r2SCAN+U run on CaCo4O5 (Pnnm, #58) finished: cell volume = 512.0 Å³, number of formula units Z = 4